crystal & space group & method & atomic volume [A^3/atom] \\
\hline
orthorhombic HgSi6O12 & Cmc2_1 & r²SCAN & 16 \\